Simulation summary

According to PET-OMat-S (machine-learned potential), LiPS3 (C2/m) has a cell volume of 436.4 Å³ and a number of atoms in the cell of 20.
According to r²SCAN, tetragonal PbTiZr (I4/mmm) has a unit cell volume (12 atoms) of 262.6 Å³ and a volume per atom of 21.88 Å³.